DFT results

Q: What does DFT-r2SCAN give for La3Au2Ga4 in C2/m?
A: The colour CIELAB (L*) is 79, the colour CIELAB (a*) is 3, the colour CIELAB (b*) is 4 and the colour CIELAB (C*) is 5.

Task: estimate the DFT-r2SCAN result for Ca2Au7Zn12 in #147.
Answer: resistivity times mean free path along worst axis 19.0 ×10⁻¹⁶ Ω m²

Task: estimate the DFT-r2SCAN result for V2MoPt in #123.
Answer: energy of formation -0.34 eV per atom

Q: What does DFT-r2SCAN give for SnSi2As4 in #111 (calculated at 600 K)?
A: The frequency below which heat is carried (50%) is 53 cm-1 and the frequency below which heat is carried (90%) is 114 cm-1.

Task: estimate the r2SCAN+U+rVV10 result for K3NaMn2Cl9 in #164.
Answer: states at the Fermi level per eV per atom of its element (Mn 3d) 0.36 and states at the Fermi level per eV per atom of its element (Cl 3p) 0.14

Q: What does DFT-r2SCAN give for YSc2S3 in #71?
A: The daylight through a 10 nm film is 76 %, the width of hyperbolic range is 0.00 eV and the mean interband ε2 from 800 to 2500 nm is 5.6.

Q: What does DFT-r2SCAN give for a neutral Ru antisite on the vanadium site in NbVRu2 in #123 (32 atoms per supercell)?
A: The mean outward shift of the defect site's first shell of neighbours is 0.073 Å and the largest shift of a host atom is 0.082 Å.

Task: estimate the DFT-r2SCAN result for Th2FeAl4Ge2 in #139.
Answer: volume 19.9 Å³ per atom

Q: What does r2SCAN+rVV10 give for CsLuZnTeSe2 in Cmcm?
A: The nearest neighbours (Zn–Se) is 2.43 Å, the nearest neighbours (Zn–Te) is 2.68 Å, the nearest neighbours (Lu–Se) is 2.82 Å and the nearest neighbours (Cs–Se) is 3.63 Å.

Q: What does HSE06 + SOC give for electrons as charge carriers in YSnF7 in #14?
A: The Seebeck coefficient at 600 K (doping 1e+18 per cm³) is -552 μV/K, the Seebeck coefficient at 600 K (doping 1e+19 per cm³) is -355 μV/K and the Seebeck coefficient at 600 K (doping 1e+20 per cm³) is -172 μV/K.

Task: estimate the DFT-r2SCAN result for CaZnSi (10-12) in #194 (top layer ZnSi, then 2 Ca).
Answer: tensile surface stress averaged over directions 0.2 N/m

Q: What does DFT-r2SCAN give for MgHgS2 in #115?
A: The strongest infrared line is 223 cm-1, the strongest infrared line's intensity is 494 km/mol, the total infrared intensity is 1477 km/mol and the highest polar longitudinal frequency is 382 cm-1.

Q: What does DFT-r2SCAN give for ordered Hf0.5Zr0.5O2 in #65 (calculated at 600 K)?
A: The cubic forces at classical thermal displacements percent of harmonic is 19, the four phonon percent of heat carrying phonons scattering is 11 and the tunnelling percent of conductivity is 5.

Q: What does DFT-PBEsol give for zincblende SrO?
A: The static permittivity is 7.0.
Measurements on SrO (Fm-3m) find a static permittivity of 13.3 (273 K, at 2 MHz).

Task: estimate the DFT-r2SCAN result for Li2Pb2O5 in #12 (nonmagnetic calculation).
Answer: density 7.18 g/cm³ and cohesive energy 3.91 eV/atom

Task: estimate the DFT-r2SCAN result for a Ti substitutional on Zr (site 1 of 3) in ordered Hf0.5Zr1.5SnN in #156 (1/12 substitution).
Answer: substitution energy 0.27 eV

Task: estimate the r2SCAN+rVV10 result for non-crystalline 87SiO2-13ZrO2 (mol%) (remark: a learned potential made the glass; the cells have voids).
Answer: electronic dielectric constant 2.32 and static dielectric constant 4.59

Q: What does Boltzmann equation in r2SCAN+U give for Na4Ni5O10 in #2 (remark: without scattering by spins)?
A: The ratio of the best direction's lattice thermal conductivity to the worst's at 300 K by the Boltzmann equation in r2SCAN+U is 2.30, the lattice thermal conductivity in its worst direction at 300 K by the Boltzmann equation in r2SCAN+U is 4.67 W/(m K) and the mean lattice thermal conductivity in r2SCAN+U at 300 K is 8.37 W/(m K).

Task: estimate the DFT-HSE06 result for Be2TeSe in I-42d.
Answer: calculated band gap 2.95 eV

Q: What does DFT-r2SCAN give for Rh2Ir in P63/mmc?
A: The bulk modulus is 313 GPa.

Task: estimate the DFT (LDA) result for HAlS2 in #160.
Answer: volume 15.8 Å³ per atom

Task: estimate the DFT-r2SCAN result for FrAl(SO4)2 in #147.
Answer: nearest neighbours (S–O) 1.45 Å, nearest neighbours (Al–O) 1.89 Å and nearest neighbours (Fr–O) 3.15 Å

Task: estimate the DFT-PBEsol result for NbCo2Cu in #139.
Answer: lowest optical phonon at the zone centre (negative if imaginary) 173.0 cm⁻¹

Q: What does mTASK give for K3NaSn3Se8 in P4/nbm (on the r2SCAN+rVV10 structure)?
A: The calculated least direct gap is 2.66 eV.